First-principles data

Within r2SCAN shifted to the HSE06 gap, TlBSe3 (Cc) is found to have a calculated optical absorption onset relative to Eg of 0.56 eV, a threshold energy for direct absorption of 10 per micrometer of 2.56 eV, a direct optical absorption coefficient α at λ = 589 nm of 0.00 per μm and a theoretical maximum power conversion efficiency of a 0.5 μm thick solar cell from direct absorption of 12.5 %.
Within HSE, Cs2GeI2Br2 (I4/mmm) is found to have a calculated minimum direct energy gap of 1.76 eV, a calculated Eg^SOC of 1.67 eV and a calculated smallest same-k valence-to-conduction gap with SOC of 1.67 eV.